ThCl2F2 in I4/m | r²SCAN+rVV10 | net magnetization: 0.00 μB per atom
magnesium phosphide in R-3c | r²SCAN+rVV10 | net magnetization: 0.00 μB per atom
LaNi4Pt intermetallic in Cmmm | DFT (PBEsol) | net magnetization: 0.20 μB per atom
Li11Pd2Pt3 intermetallic in Pm-3m | r2SCAN meta-GGA | net magnetization: 0.00 μB per atom
calcium nickel manganese oxide Ca2Ni3Mn2O12 in P-1 | r²SCAN+U | net magnetization: 0.00 μB per atom
potassium sodium gallium phosphide K2NaGaP2 in Ibam | vdW-DF3-opt2 | net magnetization: 0.00 μB per atom
bismuth aluminum sulfide BiAlS3 in Ama2 | r²SCAN+rVV10 | net magnetization: 0.00 μB per atom
HgIn intermetallic in R-3m | DFT (PBEsol) | net magnetization: 0.00 μB per atom
SrMgMn2O6 in Pmn21 | r²SCAN+U | net magnetization: 0.00 μB per atom
sodium lithium iron fluoride NaLiFe2F6 in Pc | r2SCAN meta-GGA | net magnetization: 0.00 μB per atom
ScC8N in Pmma | r2SCAN meta-GGA | net magnetization: 0.00 μB per atom
cesium tantalum selenide CsTaSe5 in C2 | r²SCAN+rVV10 | net magnetization: 0.00 μB per atom
ScCrB4 in Cmmm | r2SCAN meta-GGA | net magnetization: 0.00 μB per atom
ZrP2S6 in R3 | r2SCAN meta-GGA | net magnetization: 0.00 μB per atom
cesium sodium thallium fluoride Cs2NaTlF6 in Fm-3m | r2SCAN meta-GGA | net magnetization: 0.00 μB per atom
BiInSe2I in R3m | r²SCAN+rVV10 | net magnetization: 0.00 μB per atom
cesium aluminum fluoride CsAl2F7 in Cmcm | r²SCAN+rVV10 | net magnetization: 0.00 μB per atom
(C4N2Cl4)(Cl2) in P2/m | r²SCAN+D4 | net magnetization: 0.00 μB per atom
copper iodide CuI7 in Cm | r²SCAN+rVV10 | net magnetization: 0.00 μB per atom
barium palladium hydride BaPdH3 in Cmcm | r2SCAN meta-GGA | net magnetization: 0.00 μB per atom
TlP6Cl in Pc | r²SCAN+rVV10 | net magnetization: 0.00 μB per atom
LaPaOF5 in Amm2 | r2SCAN meta-GGA | net magnetization: 0.12 μB per atom
lead chloride in P4/nmm | HSE06+D3 | net magnetization: 0.00 μB per atom
strontium tin iodide Sr3SnI8 in R-3m | r²SCAN+rVV10 | net magnetization: 0.00 μB per atom
Ta3W5ReRu in P4mm | r2SCAN meta-GGA | net magnetization: 0.00 μB per atom
kyawthuite (bismuth antimonate) | r²SCAN+D4 | net magnetization: 0.00 μB per atom
manganese chromium selenide MnCr2Se4 in Fd-3m | HSE06 hybrid DFT | net magnetization: 1.57 μB per atom
TaSe2Br2 in C2/m | r²SCAN+rVV10 | net magnetization: 0.00 μB per atom
lithium magnesium platinum germanide Li3MgPt2Ge2 in R3m | r2SCAN meta-GGA | net magnetization: 0.00 μB per atom
diarsenic tetraiodide in P-1 | r²SCAN+D4 | net magnetization: 0.00 μB per atom
La2Al3I12Br3 in R32 | r2SCAN meta-GGA | net magnetization: 0.00 μB per atom
Y2Se3Br in C2/m | rev-vdW-DF2 | net magnetization: 0.00 μB per atom